Crystal  Space group  Case  Theory  Electronic heat capacity coefficient γ [mJ/(mol K²)]
Ni₇Sn  No. 225  under 4.5 GPa  PBEsol+DMFT  74.312
HfV₂N₂  No. 71  with the lattice vectors of HfTi₂N₂  PBEsol+DMFT  12.655
MgNbCo₂  No. 225  (110) facet, 8.4 Å thick film  PBEsol+DMFT  12.348
Ta4RhFe3  P4/mmm  -  PBEsol+DMFT  72.608
PdPtGe  P63mc  (10-10) surface, 3.5 Å film  PBEsol+DMFT  2.259
Fe₄PtNi  No. 65  (001) in-plane biaxial strain of -1.6%  PBEsol+DMFT  101.28
VW₂C₂  No. 71  -  PBEsol+DMFT  5.475
W₃Rh  No. 71  -  PBEsol+DMFT  9.168
Ti₃Au₅  No. 123  +1.5% [001]/[100] shear strain  PBEsol+DMFT  26.496
V₂WS₄Te₂  No. 156  with the lattice vectors of Ta₂WS₄Te₂  PBEsol+DMFT  41.616
Ta₂VCo  No. 71  -  PBEsol+DMFT  12.604
MgNbZn₂  No. 123  (110) facet, 4.1 Å thick film  PBEsol+DMFT  5.724
Cr₄Zn₂CAs  No. 164  -  PBEsol+DMFT  36.512
NiSn2  I4/mcm  -  PBEsol+DMFT  3.501
Ti₆C₃O₂  No. 12  (110) facet, 4.3 Å thick film  PBEsol+DMFT  22.64
VIr₂Co  No. 59  -  PBEsol+DMFT  9.836